Computed values

crystal & space group & functional & remark & result \\
\hline
La4SnTe2Se & P2/m & DFT-HSE06 & - & calculated band gap with spin-orbit coupling 0.00 eV \\
Pb2GeSi7 & Imm2, #44 & PET-OMat-S (machine-learned potential) & - & shear modulus (Hill average) 33.44 GPa; Young's modulus (Hill average) 84.97 GPa; Poisson's ratio (Hill average) 0.271; longitudinal speed of sound in a polycrystal 4.774 km/s; transverse speed of sound in a polycrystal 2.677 km/s; elastic Debye temperature 306.1 K \\
Fe4Ir2AlSi & P-4m2 & DFT-r2SCAN & metallic, and in good metals electrons carry most of the heat & bulk over shear modulus 3.11; longitudinal sound speed 5.18 km/s; transverse sound speed 2.46 km/s; mean sound speed 2.77 km/s; Debye temperature 355 K; minimum lattice thermal conductivity 1.0 W/(m K) \\
MoW3Se2S6 & P3m1, #156 & r²SCAN+rVV10 and r²SCAN & - & largest shear thickness coupling k2 0.0 %; largest clamped film e31f 0.05 C/m²; largest harvesting figure 0.02 GPa \\
W3B2 & C2/m & DFT-r2SCAN & - & net moment 0.00 μB/atom \\
AlYGeO5 & Pbam, #55 & DFT-HSE06 & - & calculated least direct gap 5.95 eV; calculated band gap with spin-orbit coupling 5.95 eV \\
Al4Ni2LaCa & Amm2, #38 & DFT-r2SCAN & - & wavelength (dip in reflectance) 620 nm; reflectance (dip in reflectance) 48 % \\
ThAcB4C2 & R-3m, #166 & DFT-r2SCAN & - & net moment 0.00 μB/atom \\